Calculated properties

crystal & space group & method & result \\
\hline
tetragonal MgHgZn2Te4 & I-4 & r2SCAN+rVV10 & unit cell volume 494.7 Å³; number of atoms in the cell 16 \\
rhombohedral Nb2CSe2 & R-3m & DFT (r2SCAN) & unit cell volume (hexagonal axes) 267.3 Å³; number of atoms in the cell 15 \\
C7H6Cl3NO3 & P212121 & r2SCAN+rVV10 & unit cell volume (80 atoms) 910.4 Å³; volume per atom 11.38 Å³ \\
GaAlNSb & P3m1 & DFT-LDA & unit cell volume (4 atoms) 71.27 Å³ \\